[r2SCAN meta-GGA] zinc-blende GaP, H_i-Mg_Ga: E_bind for Mg_Ga[−] + H_i[+] → (Mg_Ga–H_i)[0] (isolated defects minus complex) = 0.73 eV, E_bind for Mg_Ga[−] + H_i[−] → (Mg_Ga–H_i)[2−] (isolated defects minus complex) = -0.18 eV
[MACE-MPA-0 (machine-learned potential)] orthorhombic Zr2InScO4 (Cmmm): cell volume per atom = 13.3 A^3/atom
[HSE06 hybrid DFT] cubic IrRb3H6 (Fm-3m): computed Eg = 4.52 eV
[r²SCAN+rVV10 with HSE06 band edges] MoSeS (P-6m2), Nb on Mo's site, site 1a at 0 0 0, in the growth that favours it most (remark: further charges may be stable): defect formation enthalpy with the Fermi energy at midgap = -0.35 eV
[r2SCAN meta-GGA] orthorhombic RuCoCe2 (Pmmn): density of states at the Fermi energy = 0.92 per eV per atom
[HSE06 hybrid DFT] monoclinic HfO2 (P21/c), S on O's site next to interstitial N (remark: S_O–N_i(-3) may not be converged; S_O–N_i can rearrange into a lower defect; a level of S_O–N_i may be missing; shallow levels aren't counted): lowest stable q = -3 e
[HISS] orthorhombic Al2Fe3 (010) (Fdd2), film 9.2 angstroms in thickness (remark: doubtful): WF = 4.33 eV
[r2SCAN meta-GGA] tetragonal InMgY2 (P4/mmm): density of states at the Fermi energy = 0.78 per eV per atom
[rVV10] monoclinic Ti2Hf3S5Se5 (Cm): cell volume per atom = 23.2 A^3/atom
[r2SCAN meta-GGA] rhombohedral ZnY2Se (R-3m): occupation n_4d per Y atom = 2.3, centre of gravity of the occupied Y 4d states with respect to the Fermi energy = -2.13 eV, occupation n_3d per Zn atom = 9.9, centre of gravity of the occupied Zn 3d states with respect to the Fermi energy = -7.15 eV, occupation n_4p per Se atom = 4.6, centre of gravity of the occupied Se 4p states with respect to the Fermi energy = -4.52 eV
[r²SCAN+rVV10] monoclinic InBa4I2Br (P2/m): DOS at EF with SOC = 0.36 per eV per atom
[r2SCAN meta-GGA] tetragonal YTeF (P4/nmm): occupation n_2p per F atom = 5.6, occupied F 2p band centre relative to the VBM = -7.16 eV